Simulation summary

intermetallic Ca₆Cu₂Sn₇(201) (C2/m, No. 12); r²SCAN; adsorption energy of intact CH₄ (r²SCAN): -0.22 eV
Cd₅TeS₄(100) (I-4m2, No. 119); r²SCAN; adsorption energy of intact CH₄ (r²SCAN): -0.14 eV